DFT results

According to r²SCAN, rhombohedral LiPt (R3̄m) has a cell volume V (hexagonal axes) of 81.66 Å³ and a number of atoms in the cell of 6.
At the r²SCAN level, tetragonal ScHfIr₆ (P4/mmm) shows a cell volume V (Z = 1) of 121.4 Å³.
According to PET-OMAD-S (machine-learned potential), cubic ordered Ta₀.₂₅Nb₀.₇₅C (Pm3̄m) has a unit cell volume (8 atoms) of 88.04 Å³.
According to SevenNet-l3i5 (machine-learned potential), orthorhombic Ti₂MoGe₆ (C222) has a cell volume V (18 atoms) of 287.7 Å³.
According to PBEsol, monoclinic PbN₃Cl (P2₁/m) has a unit cell volume (Z = 2) of 166.8 Å³ and a volume per atom of 16.68 Å³.
According to r²SCAN, rhombohedral CdSnAsSb (R3m) has a volume of the unit cell (hexagonal axes) of 380.0 Å³, a number of formula units Z of 3 and a volume per atom of 31.67 Å³.
According to r²SCAN, D03 Cu₃Sn has a volume of the unit cell of 225.0 Å³ and a number of formula units Z of 4.
At the PET-MAD-S 1.6 (machine-learned potential) level, tetragonal Ti₃CN₂ (I4/mmm) shows a conventional cell volume (Z = 2) of 117.4 Å³.
At the OFR2 level, tetragonal Ca₃V₂O₇ (I4/mmm) shows a volume of the conventional unit cell (24 atoms) of 269.8 Å³.
At the MACE-MPA-0 (machine-learned potential) level, HgZnSSe (P3m1) shows a cell volume V of 303.7 Å³ and a number of formula units Z of 3.
At the LDA level, triclinic CuWO4 (P-1) shows a unit-cell volume of 126.6 Å³ and a number of atoms in the cell of 12.
According to r2SCAN+rVV10, trigonal Sb₅Se₅S₂ (P3̄m1) has a cell volume V (12 atoms) of 315.7 Å³.
According to PBE, SrNi2Ag6In3 (P6/mmm) has a conventional cell volume (12 atoms) of 254.6 Å³.
At the r2SCAN+rVV10 level, monoclinic Sn₂HfSiO₈ (P2) shows a unit cell volume (12 atoms) of 129.3 Å³ and a volume per atom of 10.77 Å³.
At the r2SCAN+rVV10 level, trigonal YBiSnO₆ (P321) shows a unit cell volume (27 atoms) of 361.3 Å³.
At the rVV10 level, Mg2CaI6 (C2/m) shows a unit cell volume (Z = 2) of 660.1 Å³ and a volume per atom of 36.67 Å³.
At the r²SCAN level, tetragonal Ta₅Ge₃ (I4/mcm) shows a unit cell volume (Z = 4) of 528.0 Å³ and a volume per atom of 16.50 Å³.
According to r²SCAN, tetragonal HfGeS (P4/nmm) has a unit cell volume of 104.2 Å³ and a number of atoms in the cell of 6.
According to MACE-MPA-0 (machine-learned potential), orthorhombic BaPbZr₂O₆ (Amm2) has a unit cell volume of 306.8 Å³ and a number of formula units Z of 2.
At the r²SCAN level, tetragonal RbCu₄Se₃ (P4/mmm) shows a cell volume V (8 atoms) of 161.1 Å³.
According to PBEsol, rhombohedral Hg₃Sn₂Se₄Te (R3m) has a volume of the unit cell (hexagonal axes, Z = 3) of 748.6 Å³.
At the PW91 level, BaPb3S2O10 (Cm) shows a unit-cell volume of 548.6 Å³, a number of atoms in the cell of 32 and a volume per atom of 17.14 Å³.
According to r2SCAN+U, tetragonal Li₂FeF₄ (I4/mmm) has a volume of the conventional unit cell of 173.6 Å³ and a number of atoms in the cell of 14.
At the PBE level, InAuO (Cmme) shows a cell volume (12 atoms) of 258.9 Å³.